Simulation summary

We ran DFT (r2SCAN) on LaAuGe2 (Cmcm) and found that its Im ε_inter at ħω = 0.5 eV is 74, its Im ε_inter at ħω = 0.75 eV is 49, its Im ε_inter at ħω = 1 eV is 36, its Im ε_inter at ħω = 1.25 eV is 25, its Im ε_inter at ħω = 1.5 eV is 22 and its Im ε_inter at ħω = 2 eV is 19.
When Tl2MoO6 (P21/c) is calculated with DFT (r2SCAN), the mass per unit volume is 8.50 g/cm³, the decomposition energy (negative if stable) is -2 meV per atom and the cohesive energy is 4.35 eV atom⁻¹.
We ran r2SCAN+rVV10 with HSE06 band edges on the orthorhombic LaAsTe(100)/hexagonal CdSe(10-10) interface and found that its barrier height for holes going from LaAsTe to CdSe is 1.45 eV and its barrier height for electrons going from CdSe to LaAsTe is 0.449 eV.
When W2Cr3Ge (R-3m) is calculated with DFT (r2SCAN), the N(EF) is 0.79 per eV per atom.
When KAu(N3)4 (C2/c) is calculated with DFT (r2SCAN), the elastic modulus c44 is 5.2 GPa, the elastic modulus c55 is 8.4 GPa, the elastic modulus c66 is 8.0 GPa, the elastic modulus c15 is 6.9 GPa, the elastic modulus c25 is 2.2 GPa and the elastic modulus c35 is 0.3 GPa.
When AgAs2 (P2_1/c) is calculated with r2SCAN + spin-orbit coupling (remark: The undoped crystal's own electrons and holes change the coefficient by 10 μV/K or more up to 10¹⁸ per cm³ at 600 K and up to 10¹⁹ at 900 K, and the second set's often at heavier doping and lower temperature too. Those values, of which some even have their sign reversed, hang on the gap, and on giving electrons and holes the same relaxation time. r2SCAN usually makes a gap too narrow. HSE06 gives these bands a gap of 0.95 eV), the relaxation-time-normalized electrical conductivity of the undoped crystal along its most conductive axis at 300 K is 5.3e-05 ×10¹⁸ per Ω m s, the relaxation-time-normalized electrical conductivity of the undoped crystal along its most conductive axis at 600 K is 0.045 ×10¹⁸ per Ω m s, the relaxation-time-normalized electrical conductivity of the undoped crystal along its most conductive axis at 900 K is 0.64 ×10¹⁸ per Ω m s, the second-largest eigenvalue of the σ/τ tensor at zero doping and 300 K is 3.6e-05 ×10¹⁸ per Ω m s, the second-largest eigenvalue of the σ/τ tensor at zero doping and 600 K is 0.029 ×10¹⁸ per Ω m s and the second-largest eigenvalue of the σ/τ tensor at zero doping and 900 K is 0.38 ×10¹⁸ per Ω m s.
We ran r2SCAN+rVV10 on Rb2LiVTe4 (Fddd) and found that its calculated minimum direct band gap is 0.76 eV and its calculated band gap with SOC is 0.75 eV.
We ran DFT (r2SCAN) on TaW2Fe9 (R-3m) and found that its mean Bader charge on tantalum atoms is 1.19 e, its mean Bader charge on tungsten atoms is 0.24 e and its mean Bader charge on iron atoms is -0.19 e.
We ran r2SCAN+rVV10 on CsHg2Br5 (P2_1/m) and found that its Cs-site Vzz is 1.69 ×10²¹ V/m², its EFG asymmetry parameter η at the Cs site is 0.24, its magnitude of CQ(Cs) is 0.140 MHz and its Cs NQR frequency ν_NQR (highest line) is 0.030 MHz.
When VWCr14 (Cmmm) is calculated with DFT (r2SCAN), the m(V) is -1.67 Bohr magnetons and the m(W) is -0.79 Bohr magnetons.
We ran r2SCAN with HSE06 band edges on Vac_Ca in Ca4(CN2)N2 (Pnma) (site 4c at 0.38 0.25 0.88, in the growth that favours it most) and found that its defect formation energy at mid-gap is 2.84 eV.
We ran DFT (r2SCAN) on Ag12Zn3Al (P4/mmm) and found that its Ag 4d partial density of states at the Fermi level per eV per Ag atom is 0.045, its Zn 3d partial density of states at the Fermi level per eV per Zn atom is 0.004 and its Al 3p partial density of states at the Fermi level per eV per Al atom is 0.60.
When a trigonal CaMg2Sb2(10-11)/hexagonal InN(10-10) stack is calculated with r2SCAN+rVV10, the work of separation is 1.27 J/m^2, the shortest interfacial contact distance is 2.00 Å and the interface dipole potential is -0.746 eV.
When Ti6PdSb2 (P-62m) is calculated with PET-OMAD-S (machine-learned potential), the K0 is 124 GPa.
We ran rVV10 on BiAsSe3 (R3m) and found that its V/N is 26.9 A^3/atom.
When a TiSi2(010) [Fddd]/rhombohedral Ba3As2O8(0001) stack is calculated with r2SCAN+rVV10, the shortest interfacial contact distance is 1.83 Å and the interface dipole potential is 3.48 eV.
We ran r2SCAN+U on Bi4CoAl7O18 (P2) and found that its heat of formation is -2.56 eV atom⁻¹.
We ran DFT (r2SCAN) on Ba5Nb2O10 (Cmc2_1) and found that its powder SHG coefficient is 1.37 pm/V, its largest nonlinear optical coefficient d with fundamental and second harmonic polarised in the same direction is 1.94 pm/V and its Miller's rule coefficient Δ is 0.048 pm/V.
When a cubic ScS(100)/cubic ZrN(100) stack is calculated with r2SCAN+rVV10, the work of separation is 0.967 J/m^2, the shortest interfacial contact distance is 2.37 Å and the V_CPD is 0.732 eV.
We ran DFT (r2SCAN) on Ta4NbV (C2/m) and found that its magnetization M is 0.00 Bohr magnetons per atom.
We ran r2SCAN+rVV10 on Se0.49Te0.35Ge0.16 glass (remark: a learned potential made the glass) and found that its mass density ρm is 4.816 g/cm³, its tensile modulus is 17.251 GPa, its average coordination number Z is 2.390, its average bond length is 2.519 Å and its energy of formation ΔEf is -0.047 eV atom⁻¹.
When BaMg10Zn2 (Fmmm) is calculated with DFT (r2SCAN), the Im ε_inter at ħω = 3 eV is 5.5 and the Im ε_inter at ħω = 5 eV is 1.3.
When Al3As2Bi (P3m1) is calculated with DFT (LDA), the heat of formation is -0.23 eV atom⁻¹.
When NbIrZn2 (Pmmn) is calculated with DFT (r2SCAN), the mean ε2 over 800–2500 nm (interband only, no Drude term) is 25.
When WSTe (P3m1) is calculated with DFT (LDA), the V/N is 20.3 A^3/atom.
When Pd5Zn2P (Pbam) is calculated with DFT (r2SCAN), the L* is 80, the redness (a*) is -2, the b* value is 6 and the chroma (C*ab) is 6.
When conduction electrons in KLiTe (P4/nmm) is calculated with HSE06 + spin-orbit coupling, the peak τ-scaled power factor σS²/τ at 300 K is 2.0 ×10¹⁰ W/(m K² s), the peak τ-scaled power factor σS²/τ at 600 K is 6.1 ×10¹⁰ W/(m K² s) and the peak τ-scaled power factor σS²/τ at 900 K is 21 ×10¹⁰ W/(m K² s).
When a (001)-oriented surface of PF3 (Pnma) is calculated with r2SCAN+rVV10, the γ_surf is 0.07 J/m^2.
We ran r2SCAN + spin-orbit coupling on ZnZrF6 (R-3) and found that its spin-splitting energy ΔE (VB) is 0.00 meV, its coefficient α of the SOC-induced valence-band spin splitting is 0.00 eV Å, its conduction-band spin splitting is 0.00 meV and its coefficient α of the linear-in-k spin splitting in the conduction band is 0.00 eV Å.
When Fe3Ni3Ir2 (Immm) is calculated with DFT (r2SCAN), the max. atomic-sphere spin moment ms is 3.04 Bohr magnetons.
We ran r2SCANh on MnSn7O16 (Immm) and found that its heat of formation is -1.85 eV atom⁻¹.
We ran DFT (r2SCAN) on Li6Ir2Ge (R-3m) and found that its product of resistivity and electron mean free path along the least favourable axis is 38.0 ×10⁻¹⁶ Ω m².